[DFT (r2SCAN)] SrRhPdSnSb (P4/nmm): states at the Fermi level = 0.44 per eV per atom
[r2SCAN+U+rVV10] Li2CaMnCl8 (P-1): site moments (Mn) = 3.16 μB
[r2SCAN+rVV10 with HSE06 band edges] R-3 ZnGeO3(0001)/P4_2/nmc ZrO2(001) interface: valence offset (film less substrate) = 1.13 eV, conduction offset (film less substrate) = -0.10 eV
[DFT (r2SCAN)] Ca5Ge3 (I4/mcm): mean phonon frequency = 145 cm-1, Debye temperature of the mean phonon frequency = 277 K, widest phonon gap = 0 cm-1, zero point energy = 26.9 meV/atom, isochoric specific heat at 298 K = 0.456 J/(g K)